Simulation summary

r²SCAN, against HSE06's band edges run on AgCa2O6Ta [P2_1/m, no. 11], Na atom occupying a Ca lattice site finished: depth of the donor charge transition level from the CBM = 0.50 eV, ionization energy of the deepest defect level, measured from the nearer band edge = 0.75 eV, dopant acceptor level above the VBM = 1.18 eV
r²SCAN, against HSE06's band edges run on α-AlF3, Cl in an interstitial position finished: depth of the donor charge transition level from the CBM = 7.30 eV, acceptor transition level relative to the valence band maximum = 5.46 eV, ionization energy of the deepest defect level, measured from the nearer band edge = 5.05 eV